TbTe3 (terbium tritelluride) (Cmcm) was studied in r2SCAN+rVV10, where its reflectance dip wavelength equals 470 nm and its R_min at the reflectivity dip equals 26 %.